At the r2SCAN with HSE06's shift level, amorphous (In2O3)0.446(Al2O3)0.207(WO3)0.198(ZnO)0.149 (remark: a learned potential made the glass) shows a calculated Tauc gap of 3.443 eV and a refractive index at 633 nm of 2.003. At the r2SCAN with HSE06's shift level, amorphous Si0.39Mg0.35B0.26O1.068N0.301 (remark: a learned potential made the glass) shows a calculated Tauc gap of 5.613 eV and a refractive index at 633 nm of 1.674. At the r2SCAN with HSE06's shift level, amorphous Ge27In18Se29Te26 (remark: a learned potential made the glass; this method failed a lab check: Tauc gap, between like materials) shows a calculated Tauc gap of 0.714 eV. According to r2SCAN with HSE06's shift, amorphous Ge22Sb39Se39 (remark: a learned potential made the glass; this method failed a lab check: Tauc gap, between like materials) has a calculated Tauc gap of 0.600 eV.